Computed values

Q: What does HSE06 give for SnSi3 [Cm]?
A: The lowest q = 0 optical phonon frequency ν_opt (minus sign if imaginary) is 62.43 cm^-1.

Q: What does PBEsol give for CaO2 [Immm]?
A: The lowest q = 0 optical phonon frequency ν_opt (minus sign if imaginary) is 222.7 cm^-1, the average κ_L at 300 K is 10.85 W/mK and the average lattice thermal conductivity of the isotopically pure crystal at 300 K is 10.94 W/mK.

Task: estimate the HSE06 result for Ti2WIn [P4/mmm].
Answer: lowest q = 0 optical phonon frequency ν_opt (minus sign if imaginary) 122.2 cm^-1

Q: What does r2SCAN give for WCoPt [Imm2] (-2% uniaxial strain along [010])?
A: The lowest q = 0 optical phonon frequency ν_opt (minus sign if imaginary) is 122.5 cm^-1.